DFT results

r²SCAN+rVV10 predicts that monoclinic ordered GeS₀.₂₅Se₀.₇₅ in #6 (uniaxially strained by +2% along [010]) has a longest distance from Se to its first shell of neighbours of 2.569 Å and a mean transverse strain of -0.896 %.
r²SCAN+D3(BJ) gives orthorhombic SbSeI in #62 (+2.25% equibiaxial strain in (001)) a longest distance from Se to its first shell of neighbours of 2.826 Å and a strain normal to the (001) plane of -1.910 %.
r²SCAN+D3(BJ) gives monoclinic Mo₂ReS₄Se₂ in #8 (+0.75% equibiaxial strain in (001)) a longest distance from Se to its first shell of neighbours of 2.532 Å and a strain normal to the (001) plane of -0.334 %.